tetragonal C1 N1 Zr2 (P4/mmm, #123)
functional: DFT (PBE)
volume of the conventional unit cell: 50.39 Å³
number of atoms in the cell: 4

hexagonal Ca1 Mg4 Sr1 (P63mc, #186)
functional: DFT (PBEsol)
volume of the conventional unit cell: 348.0 Å³
number of formula units Z: 2

Ge2SSe2Te (P3m1)
functional: r2SCAN+rVV10
volume of the conventional unit cell: 139.5 Å³
number of formula units Z: 1

Y3Sb2P (Immm)
functional: DFT (PBEsol)
volume of the conventional unit cell (12 atoms): 316.0 Å³

NaAgBaCoV2O8 (P3m1)
functional: DFT (PBEsol)
volume of the conventional unit cell (14 atoms): 183.4 Å³
volume per atom: 13.10 Å³

monoclinic Hf2 S6 Ti1 (C2/m, #12)
functional: DFT (LDA)
volume of the conventional unit cell: 351.9 Å³
number of formula units Z: 2

cubic Al1 As4 B3 (P-43m, #215)
functional: DFT (LDA)
volume of the conventional unit cell (Z = 1): 124.8 Å³
volume per atom: 15.60 Å³

monoclinic C8 Ta4 Y4 Zr3 (C2/m, #12)
functional: DFT (r2SCAN)
volume of the conventional unit cell: 610.7 Å³
number of atoms in the cell: 38
volume per atom: 16.07 Å³

hexagonal Cu1 Hf1 P1 (P-6m2, #187)
functional: HISS+SOC
volume of the conventional unit cell: 43.97 Å³
number of formula units Z: 1

monoclinic Mg1 Mn1 O6 Y2 (C2/m, #12)
functional: r2SCAN+U
volume of the conventional unit cell (Z = 2): 217.8 Å³
volume per atom: 10.89 Å³

orthorhombic B1 Co1 Fe1 (Fmmm, #69)
functional: DFT (r2SCAN)
volume of the conventional unit cell (Z = 8): 211.9 Å³

rhombohedral Cs4 F12 Ga2 K1 Li1 (R-3m, #166)
functional: DFT (r2SCAN)
volume of the conventional unit cell (hexagonal axes): 1054 Å³
number of atoms in the cell: 60
volume per atom: 17.56 Å³

trigonal Cu3 La1 Sb2 (P-3m1, #164)
functional: DFT (r2SCAN)
volume of the conventional unit cell (6 atoms): 121.8 Å³

Ru2CoAl3 (P4/mmm)
functional: DFT (r2SCAN)
volume of the conventional unit cell (6 atoms): 76.02 Å³

CrFe2Cu (I4/mmm)
functional: DFT (PBEsol)
remark: doubtful
volume of the conventional unit cell: 87.80 Å³
number of formula units Z: 2

tetragonal Hg3 S2 Se4 Zn3 (I-42d, #122)
functional: r2SCAN+rVV10
volume of the conventional unit cell: 1167 Å³
number of formula units Z: 4

BaAgSeF (P4/nmm)
functional: DFT (r2SCAN)
volume of the conventional unit cell (Z = 2): 179.5 Å³
volume per atom: 22.43 Å³

tetragonal Fe1 Nb6 Rh1 (I4/mmm, #139)
functional: DFT (r2SCAN)
volume of the conventional unit cell: 268.2 Å³
number of atoms in the cell: 16
volume per atom: 16.76 Å³

rock-salt LaP
functional: DFT (r2SCAN)
volume of the conventional unit cell: 223.2 Å³
number of formula units Z: 4
volume per atom: 27.90 Å³

monoclinic Na2 P1 S3 (C2/m, #12)
functional: PET-MAD-S 1.6 (machine-learned potential)
volume of the conventional unit cell (Z = 4): 543.1 Å³

orthorhombic O4 Si1 Zr1 (Amm2, #38)
functional: DFT (PBE)
volume of the conventional unit cell: 571.4 Å³
number of formula units Z: 4

tetragonal ordered Mg0.5Zn0.5O (P4/mmm, #123)
functional: PET-MAD-S 1.6+D3(BJ) (machine-learned potential)
volume of the conventional unit cell (4 atoms): 37.57 Å³

trigonal Li1 Sb1 Se1 Te1 (P3m1, #156)
functional: SevenNet-l3i5 (machine-learned potential)
volume of the conventional unit cell: 104.8 Å³
number of formula units Z: 1
volume per atom: 26.19 Å³

cubic F6 Ga1 Y1 (Fm-3m, #225)
functional: hybrid DFT (HSE06)
volume of the conventional unit cell: 535.6 Å³
number of formula units Z: 4